Simulation summary

SrHgI2 [R-3m] by r2SCAN+rVV10 → theoretical electronic band gap 3.47 eV
Ba2CuTeO6 [I4/mmm] by r2SCAN+U → per-atom electron population of the occupied Te(5p) states 1.2, band center ε_5p − E_VBM of occupied Te states -5.45 eV, per-atom electron population of the occupied O(2p) states 5.2, band center ε_2p − E_VBM of occupied O states -2.17 eV
Mg4Zn3Sb2O12 [C2/c] by DFT-r2SCAN → 11 component of the elastic stiffness tensor in Voigt notation 221 GPa, 12 component of the elastic stiffness tensor in Voigt notation 112 GPa, 13 component of the elastic stiffness tensor in Voigt notation 113 GPa, 22 component of the elastic stiffness tensor in Voigt notation 214 GPa, 23 component of the elastic stiffness tensor in Voigt notation 110 GPa, 33 component of the elastic stiffness tensor in Voigt notation 207 GPa
BaAl2Si2O8 [P-3] by DFT-r2SCAN → pressure shift rate of the highest-frequency vibrational mode 6.2 cm-1/GPa, Gruneisen parameter of the highest phonon mode 0.45, lowest mode gamma of vibrations at 50 cm-1 or higher -1.15, bulk modulus 87 GPa
Ag3In3Ga8 [Immm] by DFT-r2SCAN → hyperbolic window width 0.00 eV, mean imaginary part of the interband dielectric function from 800 to 2500 nm 92
Ba3CaFe2O9 [P-3m1], Cu substituting for Fe, 1 in 6 by DFT-HSE06 (remark: doubtful) → theoretical largest energy gap near the Fermi level 1.073 eV
InAl5P2As4 [P3m1], -1.5% biaxial strain in the (0001) plane by GFN1-xTB (tight binding) → cell volume per atom 21.9 A^3/atom
Sm2C3N6 [R-3c], temperature: 300 by Boltzmann equation in PET-OMat, on a structure that the potential relaxed and DFT didn't → direction-averaged lattice thermal conductivity at 300 K from the phonon BTE with a machine-learning interatomic potential 2.26 W/mK, phonon thermal conductivity in the direction of highest conductivity at 300 K from Boltzmann transport calculations with an ML potential 2.57 W/mK, MLIP-BTE phonon thermal conductivity at 300 K, minimised over all directions 2.11 W/mK, ratio of maximum to minimum directional lattice thermal conductivity at 300 K from the Boltzmann transport equation with a machine learning interatomic potential 1.22, isotopically pure mean κ_L at 300 K (MLIP, BTE) 2.33 W/mK, average fractional linewidth Γ/ω at T = 300 K from the phonon BTE with an ML potential 4.77 %
ZrGeTe3Se [Cmc21] by r2SCAN+rVV10 → V_zz at the Zr nucleus -3.37 ×10²¹ V/m², (V_xx − V_yy)/V_zz at the Zr site 0.14, magnitude of the Zr quadrupole coupling constant 14.3 MHz, highest-frequency Zr NQR line 4.28 MHz, V_zz at the Ge nucleus -12.1 ×10²¹ V/m², (V_xx − V_yy)/V_zz at the Ge site 0.08
CuAuSn8 [C222] by DFT-HSE06 (remark: without LO-TO splitting) → highest phonon wavenumber at q = 0 (without LO–TO splitting) 151 cm^-1
cubic NaCl(110)/orthorhombic SrTa2O6(100) stack by r2SCAN+rVV10 → W_sep 0.897 J/m², minimum interfacial distance 2.19 Å, interfacial dipole -0.224 eV
WFe2Pt [I-4m2] by DFT-r2SCAN → (V_xx − V_yy)/V_zz at the W site 0.00
Sc7In3N2 [Cmmm], neutral N vacancy defect by DFT-r2SCAN → ΔM_tot per vacancy 1.24 μB
amorphous SiAlZrOx (Si:Al:Zr = 64:20:16) by r2SCAN with HSE06's shift (remark: a learned potential made the glass) → theoretical E_g (Tauc) 5.722 eV, refractive index (633 nm) 1.574
Na8Mo2N4S3O [P1] by DFT-r2SCAN (remark: doubtful) → orientationally averaged effective hole mass (harmonic average) 4.936 mₑ
Ca4Bi6O13 [Amm2] by DFT-r2SCAN → B/G 2.21, longitudinal sound velocity 3.79 km s⁻¹, transverse speed of sound 2.01 km s⁻¹, v_m 2.25 km s⁻¹, Θ_D 264 K, κ_min 0.68 W/mK
CaMg2Ag3 [P4/mmm] by PET-OMat-S (machine-learned potential) → softest optical mode frequency at q = 0 (negative if unstable) 65.46 cm^-1
Nb2S9 [P-1], Br-for-S substitution, site 2i at 0.4 0.09 0.21 by r2SCAN+rVV10 with HSE06 band edges → (0/-) charge transition level above the VBM 0.69 eV, (0/-) charge transition level below the CBM 1.35 eV
ScAu [Pnma] by DFT-r2SCAN → first-neighbor distance r(Sc–Au) 2.82 Å
Ag2InSbS4(0 1 0) surface [Pmn2_1], Ag2S2-terminated, with Sb beneath by r2SCAN+rVV10 → outward displacement of the outermost S atoms relative to the slab centre 0.13 Å, outward displacement of the outermost Ag atoms relative to the slab centre -0.54 Å
NaMoIn2F6 [Fm-3m] by PBEsol+DMFT → maximum long-time d-shell magnetic moment in the paramagnetic phase 2.858 μB, instantaneous d-shell moment (maximum over sites) 2.954 μB
ThGe2 [Cmcm], (001) surface by DFT-r2SCAN → surface energy per unit area 1.00 J/m²
SrIrCuZn [R3m], -0.5% uniaxial strain along [1-100] by PET-MAD-S 1.6 (machine-learned potential) → cell volume per atom 21.1 A^3/atom
CuAu-ordered Ga2AsP [P-4m2], O on As's site by DFT-HSE06 → (+/-) charge transition level above the VBM 1.00 eV, (+/-) charge transition level below the CBM 0.89 eV